First-principles data

PtSi (P4/nmm), (001) surface, ending in Pt over Si by r2SCAN meta-GGA → WF 4.2 eV; vs experiment: PtSi (Pnma): work function = 4.97 eV
HfCu2Ga3 (Cmmm, No. 65) by r2SCAN meta-GGA → ρ × λ (worst axis) 22.7 ×10⁻¹⁶ Ω m²
RhSbS (Pca2_1, No. 29) by r2SCAN meta-GGA → shear modulus G 81.3 GPa, Young's modulus of elasticity 202 GPa, negative ratio of transverse to axial strain 0.24, ρ_calc 7.62 g/cc, bulk modulus B 132 GPa, universal anisotropy index (5G_V/GR + KV/KR − 6) 0.24; vs experiment: RhSbS (pyrite type, P213): density = 7.79 g/cm³ (298 K, ordered, X-ray density)
B1 magnesium selenide, uniaxial strain ε = -2.25% along [111] by DFT (PBEsol) → frequency of the lowest Γ-point optical mode (negative values denote imaginary frequencies) 195.8 cm-1, average lattice thermal conductivity at room temperature 11.54 W/(m·K), phonon thermal conductivity perpendicular to the c-axis at room temperature 11.22 W/(m·K), κph ∥ c at room temperature 12.18 W/(m·K), isotropic average of the lattice thermal conductivity tensor at room temperature in the absence of isotopic disorder 11.91 W/(m·K)
KLaGeS4 (P2_1, No. 4) by r2SCAN+rVV10 → volume 26 Å³ per atom
Mg3Ni2Si3 (Cmcm, No. 63) by r2SCAN meta-GGA → imaginary part of the interband dielectric function at 3 eV 16, imaginary part of the interband dielectric function at 5 eV 7.4
α-SrCN2 (Pnma), (100) surface, ending in N over C, from the bulk band edges by HSE06 hybrid DFT → surface electron affinity (EA) 0.7 eV
I4/mmm MoSi2(101) on P4/mmm Ca3BN3(110) by r2SCAN+rVV10 → shortest interatomic distance across the interface 1.75 Å, interface dipole (ID) 3.05 eV
Er4Mg3Si2 (P2/m, No. 10) by r2SCAN meta-GGA → volume 24 Å³ per atom
LiTiF5 (C2/c, No. 15) by r2SCAN shifted to the HSE06 gap → direct absorption onset at α = 1 μm⁻¹ 6.57 eV, calculated absorption onset energy minus bandgap 0.19 eV, direct absorption onset at α = 10 μm⁻¹ 6.94 eV, α at 589 nm (direct transitions only) 0.00 per μm, limiting efficiency of a 0.5-micrometre-thick solar cell based on the direct absorption spectrum 0.0 %
o-silicon monophosphide, silicon vacancy (V_{Si}), Wyckoff position 4a (0, 0.2, 0.44) by r2SCAN+rVV10 with HSE06 band edges (remark: further charges may be stable) → PL FWHM (300 K, hole capture, initial charge -1) 0.27 eV
GaSiAsS (P3m1, No. 156) by HSE06 hybrid DFT → calculated direct band gap 2.13 eV, calculated E_gap with SO coupling 1.77 eV